BaSr₄N₂Te₂ (C2/m, no. 12) by MACE-MPA-0 (machine-learned potential) -> unit cell volume (18 atoms) 592.8 Å³
MgV₂Pt₉ (P4/mmm, no. 123) by r2SCAN meta-GGA -> cell volume V 178.6 Å³, number of atoms in the cell 12